DFT results

Compound  Symmetry  Functional  Result
Mo₃Ni  Pm-3m  DFT-PBEsol  unit-cell volume (Z = 1) 56.21 Å³
LaRh  P2₁/m  DFT-PBEsol  unit cell volume (Z = 2) 90.49 Å³
InGaAlN₃  P2₁  DFT-PBEsol  unit-cell volume (Z = 2) 146.9 Å³
cubic perovskite BaSiO3  Pm-3m  DFT-HSE06  cell volume V (5 atoms) 53.80 Å³
BaI₂  Pnma  DFT-PBE  unit cell volume (12 atoms) 543.7 Å³
B2 TiCo  -  MACE-MPA-0 (machine-learned potential)  cell volume 26.54 Å³; number of formula units Z 1
Cu2MnVCl6  R-3  DFT-PBE  conventional cell volume (hexagonal axes, Z = 3) 616.5 Å³; volume per atom 20.55 Å³
LaHfSbO₅  P4/mmm  r2SCAN+rVV10  conventional cell volume (Z = 2) 274.6 Å³; volume per atom 17.16 Å³
Yb₂VO₄  I4₁/acd  r2SCAN+U  cell volume V 679.8 Å³; number of atoms in the cell 56
Heusler FeCo₂Ge  Fm-3m  DFT-PBEsol  unit cell volume (16 atoms) 181.9 Å³; volume per atom 11.37 Å³
MgZr₄Se₈  C2/m  DFT-r2SCAN  volume of the unit cell (Z = 2) 642.2 Å³
MnN  I4/mmm  HSE03  conventional cell volume (4 atoms) 37.72 Å³
HfWIn₄  F-43m  DFT (LDA)  conventional cell volume 477.5 Å³; number of formula units Z 4
Au₂AsPS₈  C2  DFT-r2SCAN  unit cell volume (24 atoms) 574.2 Å³; volume per atom 23.92 Å³
CrFe2Ru  I4/mmm  PET-OMat-S (machine-learned potential)  unit cell volume (8 atoms) 95.04 Å³
ThSi2-type YSi₂  -  r2SCAN+D3(BJ)  volume of the conventional unit cell 226.1 Å³; number of atoms in the cell 12
Mg₅STe₄  R3m  DFT (LDA)  unit cell volume (hexagonal axes) 916.9 Å³; number of formula units Z 3
Nb₂Al  I4/mmm  DFT-r2SCAN  volume of the conventional unit cell (Z = 2) 104.5 Å³; volume per atom 17.42 Å³
HfNb₃O₈  Pmmm  MACE-MPA-0 (machine-learned potential)  unit cell volume (Z = 1) 149.2 Å³
Cu3Au-type MnPd₃  -  DFT-PBEsol  cell volume (4 atoms) 57.18 Å³
RhSn₂  Fm-3m  PET-MAD-S 1.6 (machine-learned potential)  cell volume 253.8 Å³; number of atoms in the cell 12; volume per atom 21.15 Å³
LuScIn4S8  C2/m  PET-MAD-S 1.6 (machine-learned potential)  unit cell volume 675.4 Å³; number of atoms in the cell 28
Cd4HgS5  I-4m2  CAM-B3LYP  conventional cell volume 514.4 Å³; number of formula units Z 2
Ti3Fe2Ag  P4/mmm  PET-OMat-S (machine-learned potential)  volume of the unit cell (Z = 1) 86.56 Å³
CdZnNCl  P3m1  PET-OMat-S+D3(BJ) (machine-learned potential)  volume of the conventional unit cell (4 atoms) 79.85 Å³
SrZn₂As₂  Pnma  r2SCAN+rVV10  unit-cell volume (Z = 4) 432.8 Å³
NbAl2C3  P63/mmc  r2SCAN+rVV10  unit-cell volume (48 atoms) 541.9 Å³; volume per atom 11.29 Å³
CaZn₂S₃  C2/m  DFT-HSE06  unit cell volume 446.1 Å³; number of atoms in the cell 24
Y₃CuAl₅  P-62m  rSCAN  unit cell volume 182.0 Å³; number of formula units Z 1
Y₂PdAg  Fm-3m  DFT-HSE06  unit cell volume 363.2 Å³; number of atoms in the cell 16
Ce₃Mn₂P₂N₃  I4/mmm  DFT-r2SCAN  unit-cell volume (Z = 2) 298.6 Å³; volume per atom 14.93 Å³
PdSnTe₄  P2/m  r2SCAN+rVV10  unit cell volume 164.3 Å³; number of atoms in the cell 6